First-principles data

Calculations on MgBa<sub>5</sub> in P4/mmm with PET-MAD-S 1.6 (machine-learned potential) yield a volume of the unit cell (Z = 1) of 344.3 Å³.
Calculations on Ag<sub>2</sub>ScYGe<sub>2</sub> in P3m1 with DFT (LDA) yield a volume of the unit cell of 111.8 Å³ and a number of formula units Z of 1.
With SevenNet-0 (machine-learned potential), we obtain for Ta<sub>2</sub>PbLi<sub>2</sub>O<sub>7</sub> in I4/mmm a volume of the unit cell (Z = 2) of 295.8 Å³.
With DFT (r2SCAN), we obtain for ZnAgCuSiSTe<sub>3</sub> in P1 a volume of the unit cell (Z = 1) of 205.8 Å³ and a volume per atom of 25.72 Å³.
Calculations on In<sub>2</sub>Ag<sub>2</sub>Au<sub>3</sub>Sb<sub>3</sub> in Pm with DFT (PBEsol) yield a volume of the unit cell of 223.5 Å³ and a number of atoms in the cell of 10.
Calculations on CO2-III in Cmce with rVV10 (remark: doubtful: two programs disagree under rVV10) yield a volume of the unit cell of 167.8 Å³, a number of formula units Z of 4 and a volume per atom of 13.99 Å³.
With DFT (PBEsol), we obtain for MgSiN<sub>2</sub> in Cm a volume of the unit cell of 170.8 Å³, a number of formula units Z of 4 and a volume per atom of 10.68 Å³.
With DFT (r2SCAN), we obtain for Cu<sub>2</sub>AgI<sub>2</sub>Br<sub>2</sub> in Cmm2 a volume of the unit cell of 416.4 Å³ and a number of formula units Z of 2.